| compound | symmetry | system | functional | remark | result |
|---|---|---|---|---|---|
| Fe2NiAu | P4mm | - | r²SCAN | - | Fermi-level DOS including spin-orbit effects 0.56 per eV per atom |
| huntite-type GdFe3(BO3)4 | - | - | PBE+D3 | D3 may have made this false | elastic tensor component C33 191 GPa; elastic tensor component C44 40.0 GPa; elastic tensor component C66 60.3 GPa |
| SrCuCrTe3 | P21/m | - | r2SCAN+rVV10 | - | b-axis hole effective mass 0.20 m_0; hole effective mass m_h* at 12° from the (100) normal 1.8 m_0; hole effective mass at 12 degrees from the crystallographic c direction 11 m_0 |
| C2H5AgN2O5 | P21 | - | r2SCAN+SOC | - | magnitude of the valence-band spin splitting 0.00 meV; energy separation of the spin-split conduction bands 0.00 meV |
| KCaZnBr5 | C2/c | - | r2SCAN+rVV10 | - | K 3p orbital occupancy per atom 6.0; occupied K 3p band center relative to the valence band maximum -11.82 eV; Zn 3d orbital occupancy per atom 10; occupied Zn 3d band center relative to the valence band maximum -5.31 eV; Br 4p orbital occupancy per atom 5.7; occupied Br 4p band center relative to the valence band maximum -1.15 eV |
| Zr2Zn3Sn | Fmmm | - | r²SCAN | - | Fermi-level DOS including spin-orbit effects 0.35 per eV per atom |
| Sn4SiGe3 | R3m | +1.5% uniaxial strain along [0001], other dimensions held | optB88-vdW | - | DOS within ~0.2 eV of E_F 0.115 states/eV per atom |
| Zr4GaC2 | Cmcm | - | r²SCAN | - | superconducting critical temperature T_c at μ* = 0.10 0.66 K; superconducting critical temperature T_c at μ* = 0.16 0.00 K |